DFT results

crystal	space group	method	electronic contribution to the dielectric constant from r2SCAN
silver zinc aluminum sulfide (AgZn₂AlS₄)	#121	r²SCAN	5.40
monoclinic GeP	#12	r²SCAN	11.24